Within GGA-PBE, FeNiH4 (Cmmm) (remark: another spin order may be lower) is found to have a magnetic moment of 2.40 μB/formula unit.
HfV4S5Se5 (P3m1) was studied in PBE+D3(BJ) (remark: doubtful; another spin order may be lower), where its magnetic moment equals 3.52 μB/formula unit.
Within r²SCAN+rVV10, SSc$_{2}$Te$_{2}$ (P2$_{1}$/m) is found to have a magnetic moment of 0.00 μB/formula unit.
Within HSE, MgSm2Y (P4mm) (remark: another spin order may be lower) is found to have a magnetic moment of 14.60 μB/formula unit.
Cl$_{13}$Re$_{3}$ (P1) was studied in r²SCAN+rVV10, where its magnetic moment equals 0.00 μB/formula unit.
Within GGA-PBEsol, ClHoIn$_{2}$O$_{4}$ (P4/mmm) (remark: another spin order may be lower) is found to have a magnetic moment of 4.14 μB/formula unit.
AsPSnZn (I2$_{1}$2$_{1}$2$_{1}$) was studied in r²SCANh, where its magnetic moment equals 0.00 μB/formula unit.
Within GGA-PBE, Fe$_{2}$NiRu (P4/mmm) (remark: another spin order may be lower) is found to have a magnetic moment of 5.65 μB/formula unit.
Within r²SCAN, Fe$_{3}$Ge (Pm$\bar{3}$n) is found to have a magnetic moment of 7.98 μB/formula unit.
Within r²SCAN+SOC, MnC18N5H16O4 (P-1) (remark: other calculations of this phase find no net moment) is found to have a magnetic moment of 4.00 μB/formula unit.
Within r²SCAN+rVV10, MoO$_{6}$Sc$_{2}$ (C2) is found to have a magnetic moment of 0.00 μB/formula unit.
AgO$_{8}$PuS$_{2}$ (C2/m) was studied in r²SCAN, where its magnetic moment equals 5.00 μB/formula unit.
Ba$_{2}$O$_{6}$RuSn (P4/mmm) was studied in GGA-PBEsol (remark: another spin order may be lower), where its magnetic moment equals 1.95 μB/formula unit.
CeO$_{13}$W$_{4}$ (I4/mmm) was studied in r²SCAN (remark: the magnetic order is undecided), where its magnetic moment equals 0.93 μB/formula unit.
Within r²SCAN, Ir$_{2}$Ni$_{5}$Zn (Fmm2) is found to have a magnetic moment of 3.75 μB/formula unit.
Within MS2, monoclinic CuO (C2/c) (remark: in its own antiferromagnetic order) is found to have a magnetic moment of 0.00 μB/formula unit.